Calculated properties

NiPdGeSi (space group Pmc21) was studied in PET-OMat-S (machine-learned potential), where its conventional cell volume (Z = 2) equals 114.6 Å³ and its volume per atom equals 14.33 Å³.
Cu3Li4S4 (space group P3m1) was studied in r²SCAN, where its unit-cell volume equals 182.2 Å³ and its number of formula units Z equals 1.
Ag2C2N2TeS (space group Pmn21) was studied in r²SCAN, where its unit cell volume equals 369.9 Å³ and its number of formula units Z equals 2.
Within LDA, diarsenic triselenide (As2Se3) (space group C2/m) is found to have a unit cell volume of 445.1 Å³ and a number of atoms in the cell of 20.
FeMn (space group Pmmn) was studied in r2SCAN-L, where its unit cell volume (4 atoms) equals 41.11 Å³.
CdZrHfC (space group Amm2) was studied in SevenNet-0 (machine-learned potential), where its unit cell volume (16 atoms) equals 284.7 Å³.
Within PET-OMat-S (machine-learned potential), half-Heusler NiScSb is found to have a volume of the unit cell (12 atoms) of 227.3 Å³.
Within HSE06+D3, CuPt-ordered Ga0.5Al0.5As (space group R3m) is found to have a unit cell volume (hexagonal axes, 12 atoms) of 265.1 Å³.
K3NaCu2H6 (space group P-3m1) was studied in r²SCAN, where its conventional cell volume equals 209.0 Å³ and its number of formula units Z equals 1.
Within PET-OMat-S (machine-learned potential), MnWTi (space group I4mm) is found to have a unit-cell volume (Z = 2) of 85.49 Å³.
Fe6Ca2BaO12 (space group P-6) was studied in PBE+U, where its volume of the conventional unit cell (Z = 1) equals 240.9 Å³.
Within GGA-PBE, sodium metaniobate (NaNbO3) (space group R3c) is found to have a unit cell volume (hexagonal axes, Z = 6) of 370.0 Å³.
Within MACE-MPA-0+D3(BJ) (machine-learned potential), Sn3Ge3N8 (space group Imm2) is found to have a cell volume of 325.2 Å³, a number of formula units Z of 2 and a volume per atom of 11.61 Å³.
ScPtZn2 (space group Fm-3m) was studied in r²SCAN, where its unit cell volume equals 243.8 Å³ and its number of formula units Z equals 4.
Within GGA-PBEsol, BaCo3O4 (space group Cmmm) is found to have a unit cell volume of 229.2 Å³ and a number of formula units Z of 2.
WMnP2 (space group P63/mmc) was studied in r²SCAN (remark: doubtful), where its cell volume (8 atoms) equals 110.8 Å³.
alpha-manganese monoarsenide (space group P63/mmc) was studied in GGA-PBEsol, where its unit cell volume equals 58.96 Å³, its number of formula units Z equals 2 and its volume per atom equals 14.74 Å³.
Within PET-OMat-S (machine-learned potential), HgCd2S3 (space group P63mc) is found to have a volume of the conventional unit cell (Z = 2) of 317.4 Å³.
Zn4CdSeTe4 (space group Cm) was studied in GGA-PBEsol (remark: doubtful: it relaxed to a cell whose proportions differ from the given one's by over 8%), where its volume of the unit cell equals 559.9 Å³ and its number of atoms in the cell equals 20.
W4SeTe7 (space group P3m1) was studied in rVV10, where its unit cell volume (12 atoms) equals 311.0 Å³.
Within r²SCAN, BaSbO3 (space group R-3) is found to have a cell volume V (hexagonal axes, 30 atoms) of 457.8 Å³ and a volume per atom of 15.26 Å³.
MoTaS3Se (space group P3m1) was studied in rev-vdW-DF2, where its unit cell volume equals 115.7 Å³, its number of formula units Z equals 1 and its volume per atom equals 19.28 Å³.
ZnPb3Se4 (space group R-3m) was studied in GFN1-xTB (tight binding), where its volume of the unit cell (hexagonal axes) equals 597.7 Å³ and its number of formula units Z equals 3.
Within PET-OMat-S (machine-learned potential), LaCo2Ge2 (space group I4/mmm) is found to have a unit cell volume of 173.1 Å³ and a number of formula units Z of 2.